First-principles data

AgZnF4 in P21/c by r2SCAN -> gap slope with pressure -6.8 meV/GPa, calculated gap slope with log volume 0.55 eV, calculated least direct gap slope with log volume 0.36 eV, log moment slope with log volume 0.31, hydrostatic bulk modulus 81.7 GPa